We ran PBE on Ag1 Cu1 F4 (space group P2$_1$/c) and found that its unit-cell volume is 169.0 Å³ and its number of formula units Z is 2. When Li1 Rh1 (space group P$\bar{6}$m2) is calculated with r2SCAN, the unit-cell volume is 26.15 Å³ and the number of formula units Z is 1. We ran r2SCAN on Al4 Mg1 (space group Immm) and found that its unit-cell volume is 171.0 Å³, its number of atoms in the cell is 10 and its volume per atom is 17.10 Å³. We ran HSE06+D3 on alpha-potassium lutetium tungstate and found that its unit-cell volume is 603.8 Å³ and its number of atoms in the cell is 48.